Calculated properties

FeHfPt2 (I4/mmm, tetragonal) | DFT-r2SCAN | Hf-5d N(EF) per eV per Hf atom 0.52 | Fe-3d N(EF) per eV per Fe atom 0.64 | Pt-5d N(EF) per eV per Pt atom 0.12
Co2Ge2Ni (R3m, rhombohedral), at 8 GPa | MACE-MPA-0 (machine-learned potential) | softest optical mode frequency at q = 0 (negative if unstable) 141.9 1/cm
C12H16K2MgN12O16 (C2/m, monoclinic) | r2SCAN+SOC | r²SCAN bandgap including SOC 5.01 eV
CrF8Sr2 (C2/m, monoclinic) | r2SCAN+U | spontaneous magnetization 0.14 T
CrPd2Pt (P4/mmm) | DFT-r2SCAN | logarithmic derivative of the magnetic moment with respect to volume 0.62 | bulk modulus of elasticity 187 GPa
Zr4NbC3N2 (R-3m) | PET-OMAD-S (machine-learned potential) | formation enthalpy -1.35 eV per atom
K4Nd3Se8Tb (R-3m, rhombohedral) | r2SCAN+rVV10 | atomic volume 30.0 Å^3/atom
PtRhRuV (Pmmm, orthorhombic) | DFT-r2SCAN | bulk modulus B 292 GPa
Al2In2N3P (Cm, monoclinic), +1.5% uniaxial strain along [001] | DFT-PBEsol | softest optical mode frequency at q = 0 (negative if unstable) 85.33 1/cm
C17H15AsO4 (P1) | HSE06+D3(BJ) | calculated lowest direct bandgap 4.016 eV | directional harmonic mean hole mass ⟨1/mh*⟩⁻¹ 2.582 m_e
Sr2Mg3H10 (C2/m), electrons | HSE06+SOC | Seebeck coefficient α for a doping density of 1e+18/cm³ at 900 K -639 μV/K | Seebeck coefficient α for a doping density of 1e+19/cm³ at 900 K -441 μV/K | Seebeck coefficient α for a doping density of 1e+20/cm³ at 900 K -247 μV/K | Seebeck coefficient α for a doping density of 1e+21/cm³ at 900 K -85 μV/K
LaRhSi2 (Pnma) | DFT-r2SCAN | mean imaginary part of the interband dielectric function from 800 to 2500 nm 38
CoHfSi3 (Cmmm, orthorhombic), (100) facet, 3.8 Å film | DFT-r2SCAN | mean nearest-neighbour distance 2.365 Å | slab thickness between the outermost nuclei 2.731 Å | minimum interatomic distance 2.260 Å
Co3Ir4V (I4/mmm, tetragonal) | PET-OMat-S (machine-learned potential) | formation enthalpy -0.18 eV per atom
AsS2 (C2/m, monoclinic), -1% uniaxial strain along [010] | HSE06+D3 | longest S–neighbour distance in the first coordination sphere 2.219 Å | mean strain normal to the load axis 0.186 %
Sc3GeSe2 (Immm), +3% uniaxial strain along [100], other dimensions held | DFT-PBEsol | softest optical mode frequency at q = 0 (negative if unstable) 103.6 1/cm